Computed values

With DFT (PBEsol), we obtain for rhombohedral Bi$_{2}$BeKCs$_{3}$ (space group R3m, #160) a volume of the unit cell (hexagonal axes, 21 atoms) of 1010 Å³.
With rev-vdW-DF2, we obtain for PbZnO2 (space group P4mm) a volume of the unit cell of 212.9 Å³, a number of formula units Z of 3 and a volume per atom of 17.74 Å³.
With r2SCAN meta-GGA, we obtain for tetragonal Cd$_{3}$Mg$_{3}$S$_{4}$Se$_{2}$ (space group P4mm, #99) a volume of the unit cell of 239.8 Å³ and a number of atoms in the cell of 12.
Calculations on monoclinic PdCaBa (space group P2$_{1}$/m, #11) with r2SCAN meta-GGA yield a volume of the unit cell of 225.9 Å³, a number of atoms in the cell of 6 and a volume per atom of 37.65 Å³.